DFT results

Formula  Symmetry  Functional  Result
tetragonal Au-Zn-Bi compound Au6ZnBi  No. 123  r²SCAN  unit cell volume (8 atoms) 149.2 Å³
TiNi6Bi  P4/mmm  PBEsol  unit cell volume 98.68 Å³; number of atoms in the cell 8; volume per atom 12.34 Å³
orthorhombic niobium zirconium silicide NbZr3Si4  No. 47  PBE  unit cell volume (Z = 1) 140.7 Å³
KSrSF  P4/mmm  optB86b-vdW  volume of the conventional unit cell 98.80 Å³; number of atoms in the cell 4
CuTe  F-43m  PBEsol  unit cell volume (Z = 4) 193.4 Å³
tetragonal barium gold germanide BaAu2Ge2  No. 139  r²SCAN  unit cell volume 228.5 Å³; number of atoms in the cell 10; volume per atom 22.85 Å³
triclinic Zr6N6I3Cl5  No. 1  r2SCAN+rVV10  unit-cell volume 447.6 Å³; number of formula units Z 1
orthorhombic Sr2TaNO3  No. 63  SevenNet-0 (machine-learned potential)  cell volume 424.4 Å³; number of atoms in the cell 28
rhombohedral lithium iridium aluminum silicide Li5Ir2AlSi2  No. 160  r²SCAN  unit cell volume (hexagonal axes) 400.5 Å³; number of atoms in the cell 30; volume per atom 13.35 Å³
cubic La-Ru-In compound La3RuIn  No. 221  r²SCAN  unit-cell volume 162.5 Å³; number of atoms in the cell 5
tetragonal lanthanum copper arsenide LaCuAs2  No. 129  r²SCAN  cell volume (8 atoms) 167.0 Å³
TiW2Ga3  Cmmm  PBEsol  unit cell volume 180.6 Å³; number of atoms in the cell 12
orthorhombic GaAl2B2P3N2  No. 44  PBEsol  volume of the unit cell 257.1 Å³; number of atoms in the cell 20
monoclinic Mo2Ru2CN  No. 6  LDA  cell volume (Z = 1) 67.17 Å³; volume per atom 11.20 Å³
rhombohedral rubidium niobium oxide RbNbO3  No. 160  vdW-DF2  volume of the unit cell (hexagonal axes) 221.5 Å³; number of atoms in the cell 15
cubic bismuth cadmium oxide Bi2Cd2O7  No. 227  HSE06  cell volume (88 atoms) 1208 Å³